Electrons in ZnBa2Si2O7 [C2/c] was studied in HSE06 + spin-orbit coupling, where its maximum S²σ/τ at 300 K equals 2.7 ×10¹⁰ W/(m K² s), its maximum S²σ/τ at 600 K equals 7.5 ×10¹⁰ W/(m K² s) and its maximum S²σ/τ at 900 K equals 13 ×10¹⁰ W/(m K² s).
Fm-3m Ag (110) on top of P6/mmm Li3N (10-10) was studied in r²SCAN+rVV10, where its shortest distance across the interface equals 2.28 Å and its potential step due to the interface dipole equals 1.57 eV.